{"formula": "InSbTe2", "sg": "R3m", "case": "(11-20) surface, 8.6 Å film", "xc": "r2SCAN", "surface electron affinity [eV]": 3.81}
{"formula": "Mo(110) in contact with tetragonal zirconia-type HfO2(101)", "xc": "r2SCAN+rVV10", "remark": "this method failed a lab check: a work of adhesion's change between two substrates", "work of separation [J/m²]": 1.87, "work of adhesion (at most twice the metal's surface energy) [J/m²]": 1.87, "contact angle [degrees]": 116}
{"formula": "SrGa2O4", "sg": "P21/c", "case": "interstitial H, in the growth that favours it most", "xc": "r2SCAN with HSE06 band edges", "formation energy with Fermi level at valence band top (charge +1) [eV]": -2.26, "formation energy with Fermi level at valence band top (charge -1) [eV]": 5.87}
{"formula": "rankinite (tricalcium disilicate)", "case": "hole transport", "xc": "r2SCAN + spin-orbit coupling", "Seebeck coefficient at 900 K (doping 1e+18 per cm³) [μV/K]": 776, "Seebeck coefficient at 900 K (doping 1e+19 per cm³) [μV/K]": 577, "Seebeck coefficient at 900 K (doping 1e+20 per cm³) [μV/K]": 379, "Seebeck coefficient at 900 K (doping 1e+21 per cm³) [μV/K]": 185}
{"formula": "Y2HfCo2", "sg": "Immm", "xc": "r2SCAN", "formation energy [eV per atom]": -0.07}
{"formula": "Al2AsIn2P3", "sg": "R3m, no. 160", "xc": "PET-OMAD-S (machine-learned potential)", "remark": "without LO-TO splitting", "highest zone-center phonon frequency [cm⁻¹]": 426}
{"formula": "Pd9Ti2Y", "sg": "P4/mmm, no. 123", "xc": "r2SCAN", "resistivity times mean free path along worst axis [×10⁻¹⁶ Ω m²]": 36.3}
{"formula": "C4H14F2CoN2O6", "sg": "P21/c", "xc": "r2SCAN", "remark": "without LO-TO splitting", "highest zone-center phonon frequency [cm⁻¹]": 3639}
{"formula": "Cs3LiGe4", "sg": "Pnma", "case": "(010) surface", "xc": "r2SCAN", "surface energy [J/m²]": 0.30}
{"formula": "CaGaH2Sc", "sg": "I4mm, no. 107", "xc": "r2SCAN", "shear modulus [GPa]": 47, "Young's modulus [GPa]": 113}
{"formula": "tau4-Al3FeSi2", "sg": "Pbcn, no. 60", "xc": "r2SCAN", "mean energy of a set of vacancies [eV]": 1.27}
{"formula": "C2O4Ti9", "sg": "P-3c1, no. 165", "xc": "r2SCAN", "states at the Fermi level per eV per atom of its element (Ti 3d)": 0.64, "states at the Fermi level per eV per atom of its element (C 2p)": 0.083, "states at the Fermi level per eV per atom of its element (O 2p)": 0.076}
{"formula": "GaZr35", "sg": "P-6m2, no. 187", "case": "treated as non-magnetic", "xc": "r2SCAN", "density [g/cm³]": 6.48, "cohesive energy [eV/atom]": 5.62, "states at Fermi level [per eV per atom]": 0.75}
{"formula": "MoS8TaV2", "sg": "P-6m2, no. 187", "case": "iodine substituting for sulfur (site 4 of 4), on 1 of 24 sublattice sites", "xc": "LDA", "remark": "doubtful: it includes the strain energy of another functional's geometry", "substitution energy [eV]": 0.52}
{"formula": "β-barium hexafluorozirconate", "case": "zirconium antisite on the barium site", "xc": "r2SCAN with HSE06 band edges", "unpaired electrons (charge +3)": 1, "unpaired electrons (charge +2)": 0.00, "unpaired electrons (charge +1)": 1, "unpaired electrons (charge 0)": 2}
{"formula": "Y3Ru2Sn3", "sg": "C2/m", "xc": "r2SCAN", "electrons per atom (filled shells, Y 4d)": 2.0, "band centre from the Fermi level (filled shells, Y 4d) [eV]": -2.32, "electrons per atom (filled shells, Ru 4d)": 7.6, "band centre from the Fermi level (filled shells, Ru 4d) [eV]": -2.05, "electrons per atom (filled shells, Sn 5s)": 1.4, "band centre from the Fermi level (filled shells, Sn 5s) [eV]": -7.68}